Calculated properties

Within hybrid DFT (HSE06), MgCdSSe [P3m1, trigonal] (at p = 4 GPa) is found to have a calculated energy band gap of 2.58 eV. Within DD-RSH-CAM, H at an interstitial site in Li2ScIO6 [R3, rhombohedral] is found to have a (+/-) CTL above the VBM of 4.62 eV and a (+/-) CTL below the CBM of 1.90 eV. SnTaF7 [P21/m, monoclinic] was studied in r²SCAN+rVV10, where its minimum Ta–F interatomic distance equals 1.88 Å and its minimum Sn–F interatomic distance equals 2.22 Å. Cs2NaVO4 [P21/m] was studied in DFT (r2SCAN), where its ω_LO,max equals 876 cm-1. Within DFT (r2SCAN), a (100)-oriented surface of Sc2RuAg3 [P4/mmm, tetragonal] (outermost layer a half layer of RuAg2, subsurface Sc2Ag) is found to have an average surface stress (f_xx + f_yy)/2 (positive in tension) of 1.4 N/m. Within DFT (r2SCAN), SrPtGa3 [I4mm] is found to have an ε″ (interband, 0.5 eV) of 40, an ε″ (interband, 0.75 eV) of 32, an ε″ (interband, 1 eV) of 28, an ε″ (interband, 1.25 eV) of 42, an ε″ (interband, 1.5 eV) of 35 and an ε″ (interband, 2 eV) of 17. A neutral Zr vacancy in ZrNbZn6 [P4/mmm] (32-atom cell) was studied in vdW-DF, where its DOS near E_F (about ±0.4 eV) equals 0.601 states/eV per atom. Sr4ZnIn [P4/mmm, tetragonal] was studied in DFT (r2SCAN), where its average volume of strontium atoms by Bader partitioning equals 30.3 Å^3, its average volume of zinc atoms by Bader partitioning equals 56.5 Å^3 and its average volume of indium atoms by Bader partitioning equals 57.4 Å^3. Within DFT-PBEsol, Au7Cu2In2 [Immm] is found to have an average volume per atom of 17.4 Å3/atom. LaPuCl6 [P-6, hexagonal] was studied in r²SCAN+U, where its Pu local moment equals 4.80 μB. La3B2N3 [P2/m, monoclinic] was studied in DFT (r2SCAN), where its density of electronic states at ε_F equals 0.20 per eV per atom. Fm-3m Pt(110) on Pm-3m PbTiO3(110), fit 4 was studied in r²SCAN+rVV10 with HSE06 band edges (remark: this method failed a lab check: a barrier's change between two metals on one substrate), where its Φ_Bn equals 0.767 eV and its Φ_Bp equals 1.94 eV. WRh4Ir2 [C2/m, monoclinic] was studied in DFT (r2SCAN), where its (ρλ)_max (worst transport axis) equals 10.3 ×10⁻¹⁶ Ω m². Within r²SCAN+SOC, Ca2MgSb2 [Cmc21] (remark: The undoped crystal's own electrons and holes change the coefficient by 10 μV/K or more up to 10¹⁸ per cm³ at 900 K, and the second set's often at heavier doping and lower temperature too. Those values hang on the gap, and on giving electrons and holes the same relaxation time. r2SCAN usually makes a gap too narrow. HSE06 gives these bands a gap of 0.85 eV) is found to have a Seebeck coefficient S_a of the undoped material at 600 K of -537 μV K⁻¹, a Seebeck coefficient S_a of the undoped material at 900 K of -388 μV K⁻¹, a S_b (undoped, 900 K) of 105 μV K⁻¹, an intrinsic Seebeck coefficient along the c axis at 600 K of 400 μV K⁻¹ and an intrinsic Seebeck coefficient along the c axis at 900 K of 261 μV K⁻¹. Nd12Re5C15 [P-62m, hexagonal] was studied in DFT (r2SCAN), where its d_NN(C–C) equals 1.35 Å, its minimum Re–C interatomic distance equals 1.89 Å and its minimum Nd–C interatomic distance equals 2.49 Å. Ca2AuBi [Fm-3m, cubic] (-2.25% (001) biaxial strain, out-of-plane dimension fixed) was studied in hybrid DFT (HSE06), where its calculated energy band gap equals 0.00 eV. Within DFT (r2SCAN), ScNiAl2 [Cmcm, orthorhombic] is found to have a shear modulus μ of 72.8 GPa, a Young's modulus (Y) of 180 GPa, a Poisson coefficient of 0.24, a density ρ of 4.15 g/cm^3, a bulk modulus B of 113 GPa and a universal anisotropy of 0.53. Within DFT (r2SCAN), Ba2MgZn3Al4 [P-4m2, tetragonal] is found to have a stiffness coefficient c11 of 95.3 GPa, a stiffness coefficient c12 of 14.5 GPa, a stiffness coefficient c13 of 34.7 GPa, a stiffness coefficient c33 of 79.4 GPa, a stiffness coefficient c44 of 43.8 GPa and a stiffness coefficient c66 of 28.2 GPa. YSc2Pd2 [P4/mbm, tetragonal] was studied in DFT (r2SCAN), where its E_f equals -0.67 eV/atom. RbMo2O2F9 [P2/c, monoclinic] was studied in r²SCAN+rVV10, where its average volume per atom equals 14.3 Å3/atom. NbO2 (100) on top of FeSe2 (001) was studied in r²SCAN+rVV10, where its work of separation equals 0.58 J m⁻², its d_min (film–substrate) equals 1.95 Å and its dipole potential step across the interface equals -0.90 eV. Pd8Ge [I4/mmm] was studied in r²SCAN+rVV10, where its width of the energy window where the principal components of Re ε differ in sign equals 0.00 eV, its CIELAB chroma equals 5, its L* equals 85, its color coordinate a* equals -1, its colour coordinate b* equals 5 and its lowest of the three principal plasma energies equals 5.17 eV. CsAuSnS3 [C2/m] was studied in r²SCAN+rVV10 shifted to the HSE06 gap, where its long-wavelength refractive index equals 2.25, its ε_inf equals 5.04, its refractive index at 589 nm equals 2.39, its long-wavelength Δn equals 0.181, its birefringence at 589 nm equals 0.261 and its direct absorption onset at α = 1 μm⁻¹ equals 2.68 eV. the ZrO2/crystalline MoRu interface, with 2 O/nm² at the interface was studied in DFT (r2SCAN) (remark: a learned potential made the glass; this method failed its lab check), where its effective work function of the metal on the dielectric equals 4.197 eV.